First-principles data

SrRhAs (space group I41md) by r2SCAN -> ε_2^inter(3 eV) 6.1, ε_2^inter(5 eV) 4.7
SrAg2HfF8 (space group Pmmm) by r2SCAN -> shear modulus 23.4 GPa, Young's modulus E 63.4 GPa, Poisson ratio (ν) 0.36, theoretical density 6.03 g/cc, bulk modulus under hydrostatic loading 72.8 GPa, universal elastic anisotropy (A_U) 0.84
SrMoO3 (space group C2/m) by r2SCAN+U -> energy above the hull (EAH) 9 meV atom⁻¹, theoretical density 5.99 g/cc [experiment: SrMoO3 (cubic perovskite, Pm-3m): density 6.127 g/cm³ (theoretical density)]
TiAgB (space group R3m) by r2SCAN (remark: metallic, and in good metals electrons carry most of the heat) -> bulk-to-shear modulus ratio 1.92, P-wave velocity V_P 5.78 km/s, transverse wave speed c_T 3.21 km/s, v_m 3.57 km/s, Debye temperature (Θ_D) 451 K, minimum phonon thermal conductivity 1.2 W/(m K)
Ba2CdBi2 (space group Ibam) by r2SCAN+rVV10 -> Bi-site V_zz -36.7 ×10²¹ V/m², η_Q(Bi) 0.46, Bi quadrupolar coupling constant C_Q (absolute value) 374 MHz, highest ν_NQR(Bi) 61.2 MHz
Pnma ScAlO3(100) on F-43m GaAs(110) by r2SCAN+rVV10 -> work of separation 0.52 J m⁻², minimum atom–atom distance between film and substrate 2.00 angstrom, interface dipole potential -0.86 eV
Sr2InGaO5 (space group Cmc2_1) by r2SCAN -> static ε_r 12.8
SrCN2(01-12)/cubic LaAlO3(110) junction, coincidence cell 2 by r2SCAN+rVV10 with HSE06 band edges -> barrier height for holes going from SrCN2 to LaAlO3 0.856 eV, barrier height for electrons going from LaAlO3 to SrCN2 0.395 eV
YAg2Zn9 (space group R-3m) by r2SCAN -> unscreened intraband plasma energy 3.78 eV, lowest bare plasma energy over all polarisations 3.53 eV, energy of the lowest plasmon mode 11.69 eV, solar absorptance α_s (opaque) 36 %, luminous transmittance of a 10 nm thick film 14 %, hyperbolic bandwidth 0.00 eV
RhAsO4 (space group I4_1md), free holes by HSE06+SOC -> peak τ-scaled power factor σS²/τ at 300 K 15 ×10¹⁰ W/(m K² s), peak τ-scaled power factor σS²/τ at 600 K 23 ×10¹⁰ W/(m K² s), peak τ-scaled power factor σS²/τ at 900 K 26 ×10¹⁰ W/(m K² s)
half-Heusler LiMgP by r2SCAN -> V/N 17.8 Å3/atom
Pd3Pt2Cu (space group P4/mmm) by r2SCAN -> magnetisation μ_0M 0.16 T, DOS spin polarization at E_F -20 %
AuAs2 (space group Pnnm) by r2SCAN -> ε_2^inter(0.5 eV) 17, ε_2^inter(0.75 eV) 23, ε_2^inter(1 eV) 25, ε_2^inter(1.25 eV) 25, ε_2^inter(1.5 eV) 26, ε_2^inter(2 eV) 23
HfVI6 (space group P-31m) by PBEsol+DMFT (remark: not the ground state) -> maximum long-time d-shell magnetic moment in the paramagnetic phase 2.996 μB, largest equal-time local magnetic moment of any d shell 3.133 μB
Os on BeTe(001) by r2SCAN -> areal energy density of the interface 2.39 J m⁻²
BaGeC (space group Immm) by r2SCAN+rVV10 -> shear modulus 34 GPa, Young's modulus E 84 GPa
BaMg2Sb2 (space group I4/mmm), temp. 600 K by r2SCAN+rVV10 -> median group velocity of heat-carrying phonons along the direction of highest thermal conductivity 1.4 km/s, median lifetime of heat-carrying phonons along the direction of highest thermal conductivity 1.5 ps
Ga2SiO5 (space group Pnma) by r2SCAN -> V/N 11.3 Å3/atom
CaFe2Al10 (space group Cmcm) by r2SCAN -> average on-site plus induced spin moment μ_s per Fe 0.91 μB
PrOs2Si2 (space group I4/mmm), partner: Mg(0001) by r2SCAN+rVV10 -> work of adhesion to Mg(0001) (r2SCAN+rVV10) 2.06 J m⁻², adhesion-to-cohesion ratio for contact with magnesium (0001) at the r²SCAN-rVV10 level 1.458
BiScSe3 (space group R3m), free holes by HSE06+SOC -> maximum power factor per unit relaxation time (PF/τ) for Seebeck magnitudes ≥ 100 μV/K at 300 K 2.8 ×10¹⁰ W/(m K² s), maximum power factor per unit relaxation time (PF/τ) for Seebeck magnitudes ≥ 100 μV/K at 600 K 11 ×10¹⁰ W/(m K² s)
MgMo2O2(PO4)2 (space group P1) by r2SCAN+U -> maximum spin moment within an atomic sphere 1.46 μB
Dy2BiO2 (space group I4/mmm) by r2SCAN -> unscreened intraband plasma energy 4.83 eV, lowest bare plasma energy over all polarisations 0.27 eV, energy of the lowest plasmon mode 2.33 eV, above-plasmon transparency window width 0.43 eV, solar absorptance α_s (opaque) 45 %
HfNb3 (space group Immm) by r2SCAN -> partial DOS of Hf 5d states at E_F per eV and Hf atom 1.05, partial DOS of Nb 4d states at E_F per eV and Nb atom 1.26
sapphire (Al2O3), yttrium at the aluminum position next to titanium at the aluminum position by HSE06 -> (1−/2−) charge transition level above the VBM 7.98 eV, (1−/2−) charge transition level below the CBM 0.12 eV
LuCo2B2 (space group I4/mmm), (001) surface by r2SCAN (remark: on (001), nearest to B and Lu) -> E_FS(CH4 dissociation, adjacent fragments, r²SCAN) -0.67 eV
ZnAl2Se2S2 (space group C2) by r2SCAN -> conduction-band Fröhlich electron–phonon coupling constant 0.681, polaron binding energy E_pol (electron) 29 meV, electron effective mass including polaronic renormalisation 0.33 m_0, dimensionless Fröhlich hole–phonon coupling constant 1.55, hole polaron binding energy 66 meV, hole effective mass including the polaron correction 1.7 m_0
RbHg2In4 (space group Cmmm), (131) surface by r2SCAN+rVV10 -> E_surf 0.46 J m⁻²
Ca8PdGa2 (space group C2/m) by r2SCAN -> Ga quadrupolar coupling constant C_Q (absolute value) 20.3 MHz, highest ν_NQR(Ga) 10.6 MHz
TiNb2Mo2N5 (space group P3m1) by PET-OMAD-S (machine-learned potential) -> shear modulus (VRH average) 174.2 GPa, aggregate Young's modulus Y (VRH) 438.5 GPa, single-crystal elastic constant C11 513.9 GPa, single-crystal elastic constant C12 169.9 GPa, single-crystal elastic constant C13 187.0 GPa, single-crystal elastic constant C33 623.7 GPa
Ca2VO4Cl (space group Pbcm), vanadium antisite on the calcium site, 4d (0.36, 0.53, 0.25), growth limit minimizing the defect's ΔH_f by r2SCAN with HSE06 band edges -> formation energy in the +3 charge state with the Fermi level at the valence band maximum -2.69 eV, formation energy in the +2 charge state with the Fermi level at the valence band maximum -2.35 eV, formation energy in the +1 charge state with the Fermi level at the valence band maximum -0.97 eV, formation energy in the 0 charge state with the Fermi level at the valence band maximum 1.89 eV, formation energy in the -1 charge state with the Fermi level at the valence band maximum 6.14 eV
BaIrSnGe2 (space group I4mm) by r2SCAN -> ε_2^inter(3 eV) 11, ε_2^inter(5 eV) 7.8